At the r²SCAN level, Co3Ni (P-6m2) shows an energy above hull (E_hull) of 26 meV per atom, an atomisation energy per atom of 4.70 eV atom⁻¹, a Fermi-level density of states of 0.73 per eV per atom, a γ_band of 6.88 mJ/(mol K²) and a calculated density of 9.21 g/cm3.
At the r²SCAN level, La2Pd3P4 (P-4m2) shows an energy above hull (E_hull) of 9 meV per atom, an atomisation energy per atom of 4.88 eV atom⁻¹, a Fermi-level density of states of 0.34 per eV per atom, a γ_band of 7.20 mJ/(mol K²) and a calculated density of 7.01 g/cm3.
At the r2SCAN+rVV10 level, Bi2Te3 (P-3m1) shows a S_vib at 50 K of 59.5 J/(mol K), a S_vib at 100 K of 127.0 J/(mol K), a S_vib at 200 K of 207.5 J/(mol K), a S_vib at 298 K of 256.5 J/(mol K), a S_vib at 600 K of 343.0 J/(mol K) and a S_vib at 1000 K of 406.5 J/(mol K). Experimentally, Bi2Te3 (R-3m) has a standard entropy of 260.9 J/(mol K) (298 K).
According to r2SCAN+rVV10, amorphous Sb27S73 (remark: a learned potential made the glass) has a vibrational entropy at 300 K of 4.25 k_B per atom and a zero-point energy per atom of 35.9 meV per atom.
According to r²SCAN, ordered UGa1.5Al0.5 (P63/mmc) has an energy above hull (E_hull) of 19 meV per atom, an atomisation energy per atom of 4.18 eV atom⁻¹, a Fermi-level density of states of 0.42 per eV per atom, a γ_band of 2.94 mJ/(mol K²), a calculated density of 10.32 g/cm3 and a formation enthalpy with spin-orbit coupling of -0.329 eV atom⁻¹.
According to r²SCAN, NbCr2B2 (I4/mmm) has an energy above hull (E_hull) of 133 meV per atom, an atomisation energy per atom of 5.55 eV atom⁻¹, a Fermi-level density of states of 0.43 per eV per atom, a γ_band of 5.10 mJ/(mol K²) and a calculated density of 7.10 g/cm3.
According to r²SCAN, La2Ru5Si4 (Fmmm) has an energy above hull (E_hull) of 36 meV per atom, an atomisation energy per atom of 6.10 eV atom⁻¹, a Fermi-level density of states of 0.18 per eV per atom, a γ_band of 4.6 mJ/(mol K²) and a calculated density of 7.69 g/cm3.
According to r²SCAN, CaPtZn (Pnma) has an energy above hull (E_hull) of 0.0 meV per atom, an atomisation energy per atom of 3.94 eV atom⁻¹, a Fermi-level density of states of 0.33 per eV per atom, a γ_band of 2.31 mJ/(mol K²), a calculated density of 8.47 g/cm3 and a formation enthalpy with spin-orbit coupling of -0.830 eV atom⁻¹.
At the r2SCAN+rVV10 level, Cs4AuBr7 (C2/m) shows an energy above hull (E_hull) of 83 meV per atom, an atomisation energy per atom of 2.83 eV atom⁻¹, a Fermi-level density of states of 0.08 per eV per atom, a γ_band of 2.3 mJ/(mol K²), a calculated density of 4.25 g/cm3 and a formation enthalpy with spin-orbit coupling of -1.387 eV atom⁻¹.
At the r²SCAN level, V5Sb4 (I4/m) shows a mass-specific heat capacity at 300 K of 0.291 J g⁻¹ K⁻¹ and an electronic part of the specific heat of 2.7 J/(mol K).
According to r2SCAN+rVV10, ScGeSe3 (Cmc21) has an energy above hull (E_hull) of 99 meV per atom, an atomisation energy per atom of 4.30 eV atom⁻¹, a Fermi-level density of states of 0.22 per eV per atom, a γ_band of 2.65 mJ/(mol K²) and a calculated density of 4.92 g/cm3.
According to r2SCAN, harmonic, at constant volume, Zr3BiO (Cmcm) has a harmonic heat capacity C_V at 298 K (r2SCAN) of 116.5 J/(mol K).